Calculated properties

[r²SCAN+rVV10] Rb3InP2 [P-1]: cell volume = 1645 Å³, number of formula units Z = 8, volume per atom = 34.27 Å³